r2SCAN and HSE06 predicts that InMnLa3S7 (space group P63, no. 173) has a square of the largest thickness-shear coupling factor k of 11.9 %, a largest thin-film piezoelectric coefficient e31,f of 0.94 C m⁻² and a maximum piezoelectric energy-harvesting figure of merit (FOM) of 4.0 GPa.
r2SCAN meta-GGA gives Pb2NbO2(SeO3)2Cl (space group P21) a square of the largest thickness-shear coupling factor k of 0.9 %, a largest thin-film piezoelectric coefficient e31,f of 0.36 C m⁻² and a maximum piezoelectric energy-harvesting figure of merit (FOM) of 0.82 GPa.
r2SCAN+U gives Bi2CoAlO6 (space group R3) a square of the largest thickness-shear coupling factor k of 23.9 %, a largest thin-film piezoelectric coefficient e31,f of 3.18 C m⁻² and a maximum piezoelectric energy-harvesting figure of merit (FOM) of 15.3 GPa.
r2SCAN meta-GGA gives ordered Mg0.5Cd0.5S (space group P-4m2, no. 115) a square of the largest thickness-shear coupling factor k of 4.7 %, a largest thin-film piezoelectric coefficient e31,f of 0.33 C m⁻² and a maximum piezoelectric energy-harvesting figure of merit (FOM) of 1.6 GPa.
r2SCAN+rVV10 and r2SCAN predicts that NaH4PO8S (space group P21, no. 4) has a square of the largest thickness-shear coupling factor k of 8.7 %, a largest thin-film piezoelectric coefficient e31,f of 0.24 C m⁻² and a maximum piezoelectric energy-harvesting figure of merit (FOM) of 1.1 GPa.
r2SCAN meta-GGA predicts that ScH6P3O12 (space group R3c, no. 161) has a square of the largest thickness-shear coupling factor k of 3.0 %, a largest thin-film piezoelectric coefficient e31,f of 0.21 C m⁻² and a maximum piezoelectric energy-harvesting figure of merit (FOM) of 0.93 GPa.